Simulation summary

Within HSE06, triclinic RbLiAg3Cl5 (No. 1) is found to have a magnetic moment per atom of 0.00 μB per atom.
rhombohedral CsTl(NO3)2 (No. 160) was studied in r2SCAN (remark: without LO-TO splitting), where its highest phonon wavenumber at q = 0 (without LO–TO splitting) equals 1377 cm^-1.
Within PBE, Ga4AlP5 (I-4m2) is found to have a lowest q = 0 optical phonon frequency ν_opt (minus sign if imaginary) of 76.67 cm^-1, an average high-frequency dielectric constant of 10.05 and a static refractive index n(0) averaged over directions of 3.171.
A neutral Se vacancy in a sheet of Hf3S4Se2 (27-atom cell) was studied in PBEsol, where its out-of-plane distance between the outermost atoms equals 3.301 Å, its mean outward relaxation of the nearest neighbours around the defect equals 0.295 Å and its largest host-atom relaxation distance equals 0.303 Å.
hexagonal Sr6CaH12Br2 (No. 174) was studied in PBEsol, where its average volume per atom equals 15.6 Å^3/atom.
HfO(TeO3) (P21/c) was studied in r2SCAN+rVV10, where its mass density equals 8.03 g/cm^3, its energy relative to competing phases equals 43 meV per atom and its atomization energy per atom equals 5.89 eV/atom.
A 2D form of monoclinic Bi3SbSe3Te3 (No. 6) (2 layers) was studied in PET-MAD-S 1.6+D3(BJ) (machine-learned potential), where its energy of cleavage equals 0.34 J/m².
tetragonal HfZrTi2N4 (No. 119) was studied in r2SCAN, where its lowest q = 0 optical phonon frequency ν_opt (minus sign if imaginary) equals 121.3 cm^-1.
rhombohedral PbBi2Po2S2 (No. 166) was studied in optB86b-vdW, where its magnetic moment per atom equals 0.00 μB per atom.
monoclinic CuHS (No. 13) was studied in r2SCAN+D4, where its lowest optical phonon frequency at Γ equals 32 cm^-1 and its highest zone-centre vibrational frequency including the LO shift equals 2545 cm^-1.
Within PBE, tetragonal Sr2ZnN2 (No. 139) is found to have a calculated direct gap E_g^dir of 0.78 eV.
anti-Ruddlesden-Popper Na4OI2 was studied in r2SCAN+rVV10, where its magnetic moment per atom equals 0.00 μB per atom.